[SevenNet-l3i5 (machine-learned potential)] intermetallic V2AgPd5 (I4/mmm) (remark: not the ground state; without LO-TO splitting): highest zone-center phonon = 243 cm⁻¹
[HSE] TlCuPuSeS2 (P21/m): calculated gap of one spin = 2.73 eV
[r²SCAN] Mg4Pd5Sb4 (R3m): interband ε2 (3 eV) = 13, interband ε2 (5 eV) = 7.1
[r²SCAN] indium selenide InSe (Pm-3m), lattice fixed to that of InTe: mean distance to the nearest neighbour = 3.343 Å, mean distance from the Se site to its 8 nearest neighbours = 3.343 Å